DFT results

Formula & Space group & Case & Theory & Remark & Result \\
\hline
Y3Co7Al2 & R-3m & - & r2SCAN meta-GGA & - & plasma energy ħω_p 1.81 eV; RMS Fermi velocity 1.74 ×10⁵ m/s; resistivity–mean free path product (ρλ) 29.2 ×10⁻¹⁶ Ω m²; lowest Drude plasma frequency 1.73 eV; maximum Drude plasma frequency 1.98 eV; product of resistivity and electron mean free path along the most favourable axis 28.8 ×10⁻¹⁶ Ω m² \\
Sn2SeS & Pmn2_1, orthorhombic & - & r2SCAN+rVV10 & - & occupied S 3p band center relative to the valence band maximum -3.24 eV \\
CaPtAl4Ge2 & R-3m, rhombohedral & - & r2SCAN meta-GGA & - & ⟨ε2^inter⟩ (800–2500 nm) 14 \\
Ba2In7Ga & P-4m2 & - & r2SCAN meta-GGA & - & reflectance dip wavelength 670 nm; reflectance at the dip minimum 58 % \\
Y2Ir3Ge5 & Cmc2_1, orthorhombic & - & r2SCAN meta-GGA & - & Y 4d orbital occupancy per atom 2.2; Y 4d-band center vs. EF (occupied states) -3.07 eV; Ir 5d orbital occupancy per atom 8.1; Ir 5d-band center vs. EF (occupied states) -3.00 eV; Ge 4s orbital occupancy per atom 1.4; Ge 4s-band center vs. EF (occupied states) -9.00 eV \\
CsLiCN2 & P2/c, monoclinic & N vacancy (V_N) & r2SCAN with HSE06 band edges & - & ZPL (h⁺ capture at q = 0) 3.21 eV; relaxation energy for hole capture in charge state 0 1.06 eV; mean phonon energy of the q → q + 1 hole-capture transition with q = 0 56 meV; classical nonradiative hole-trapping barrier (defect charge 0 before capture) 1.08 eV; peak emission energy Eem for hole capture at charge 0 (if radiative) 2.14 eV; photoluminescence linewidth at 300 K for recombination of a valence-band hole with the defect in charge state 0 0.64 eV \\
Y6Se5 & C2/m & (001) surface, ending in 3 Y over 3 Se & r2SCAN+rVV10 & - & electron work function 3.8 eV \\
LiInRh4O8 & F-43m, cubic & - & r2SCAN + spin-orbit coupling & The undoped crystal's own electrons and holes change the coefficient by 10 μV/K or more up to 10¹⁸ per cm³ at 600 K and up to 10²⁰ at 900 K, and the second set's often at heavier doping and lower temperature too. Those values, of which some even have their sign reversed, hang on the gap, and on giving electrons and holes the same relaxation time. r2SCAN usually makes a gap too narrow. HSE06 gives these bands a gap of 2.36 eV & relaxation-time-normalized electrical conductivity of the undoped crystal at 600 K 0.0029 ×10¹⁸ per Ω m s; relaxation-time-normalized electrical conductivity of the undoped crystal at 900 K 0.11 ×10¹⁸ per Ω m s \\